TiTa2Nb2B6 [Cmmm] by r2SCAN → minimum B–B interatomic distance 1.74 Å, closest Nb–B contact distance 2.36 Å, closest Ta–B contact distance 2.39 Å, closest Ti–B contact distance 2.43 Å
La4PdTe3 [P2/c] by r2SCAN+rVV10 → closest La–Pd contact distance 2.93 Å, closest La–Te contact distance 3.17 Å
LaY2Al2 [P4/mbm] by r2SCAN → minimum Al–Al interatomic distance 2.74 Å, closest Y–Al contact distance 3.13 Å, closest La–Al contact distance 3.46 Å
Ti4TaN4 [I4/m] by r2SCAN → closest Ti–N contact distance 2.07 Å, closest Ta–N contact distance 2.13 Å
Mg2Pd5Au5 [C2/m] by r2SCAN → closest Mg–Pd contact distance 2.79 Å, closest Pd–Au contact distance 2.79 Å
Sc6Ag5In [Cmmm] by r2SCAN → closest Sc–Ag contact distance 2.93 Å, closest Sc–In contact distance 3.02 Å
Y2HfO5 [C2/c] by r2SCAN → closest Hf–O contact distance 2.08 Å, closest Y–O contact distance 2.17 Å
Ba2SrY2Cu2PtO10 [C2/m] by r2SCAN+U → closest Cu–O contact distance 1.93 Å, closest Pt–O contact distance 2.01 Å, closest Y–O contact distance 2.24 Å, closest Ba–O contact distance 2.49 Å, closest Sr–O contact distance 2.61 Å